Calculated properties

According to r2SCAN+rVV10, CdAl$_2$SiAs$_4$ (space group I$\bar{4}$, No. 82) has a unit cell volume of 370.9 Å³ and a number of formula units Z of 2.